DFT results

Within DFT (PBEsol), rhombohedral tetraaluminium tricarbide (space group #166) (at a pressure of 2 GPa) is found to have a lowest zone-centre optic mode frequency (negative when imaginary) of 167.5 1/cm, a lattice thermal conductivity at room temperature, averaged over x, y and z of 27.80 W/(m·K), a κ$_{lat}$ ⊥ c at room temperature of 28.85 W/(m·K), a c-axis lattice thermal conductivity at room temperature of 25.72 W/(m·K) and a lattice thermal conductivity (κ$_{xx}$ + κ$_{yy}$ + κ$_{zz}$)/3 at room temperature with one isotope per element of 27.85 W/(m·K).